First-principles data

crystal & symmetry & functional & result \\
\hline
Al$_{2}$B$_{6}$N$_{5}$P$_{3}$ & P3m1, trigonal & PET-OMat-S (machine-learned potential) & volume of the conventional unit cell 149.9 Å³; number of formula units Z 1 \\
B2 YRh & - & LDA & cell volume V 37.62 Å³; number of formula units Z 1 \\
magnesium scandium sulfide & Fd$\bar{3}$m, cubic & r2SCAN+D3 & cell volume (Z = 8) 1194 Å³; volume per atom 21.32 Å³ \\
Tl2PdSe2 & Pm-3m & HSE06 & unit cell volume 844.8 Å³; number of formula units Z 6; volume per atom 28.16 Å³ \\
Cd$_{5}$ZnS$_{4}$Te$_{2}$ & Cm, monoclinic & CAM-B3LYP & unit cell volume (24 atoms) 663.9 Å³ \\
V$_{2}$Se$_{2}$S & C2/m, monoclinic & r2SCAN & cell volume V (20 atoms) 374.8 Å³ \\
MgBeSe$_{2}$ & P$\bar{4}$2$_{1}$m, tetragonal & r2SCAN+rVV10 & unit cell volume 1500 Å³; number of formula units Z 20 \\
TiGe$_{2}$O$_{6}$ & P$\bar{3}$1m, trigonal & r2SCAN+rVV10 & volume of the unit cell (Z = 1) 85.64 Å³ \\
ScGa$_{2}$AlN$_{4}$ & Ama2, orthorhombic & PBEsol & volume of the conventional unit cell 378.5 Å³; number of formula units Z 4 \\
Tl$_{3}$(BH$_{4}$)Br$_{2}$ & Imm2, orthorhombic & r2SCAN+rVV10 & unit cell volume 437.8 Å³; number of atoms in the cell 20 \\
ZnPbTi$_{4}$N$_{2}$ & P$\bar{6}$m2, hexagonal & optB88-vdW & unit cell volume 114.7 Å³; number of atoms in the cell 8 \\
Sc$_{4}$Pt$_{2}$PdLi & R$\bar{3}$m, rhombohedral & PET-OMat-S (machine-learned potential) & cell volume (hexagonal axes) 435.0 Å³; number of formula units Z 3; volume per atom 18.13 Å³ \\